Computed values

1. 2H-silicon carbide [P6_3mc, no. 186]: AM05 unit cell volume 41.86 Å³, number of formula units Z 2
2. TaIrSi [Pnma]: DFT (r2SCAN) unit cell volume (12 atoms) 176.0 Å³
3. vacancy-ordered double perovskite rubidium hexabromostannate [Fm-3m, no. 225]: hybrid DFT (HSE06) unit cell volume (Z = 4) 1295 Å³
4. Sr2ScAg3 [P4/mmm, no. 123]: WC volume of the unit cell 149.0 Å³, number of formula units Z 1